phonons at Γ and the response to a field (r2SCAN) gives monoclinic BaTe3O7 (space group P21/c, No. 14) a static permittivity, as AMSET was given it of 19.9 and a polar phonon's effective energy of 42 meV.